Formula & Space group & Theory & Long-wavelength birefringence in the independent-particle approximation & Zero-frequency IPA refractive index n(0) \\
\hline
B4P4N4Se3 & No. 8 & r2SCAN with independent particles and HSE06's gap, at long wavelengths & 0.080 & 2.06 \\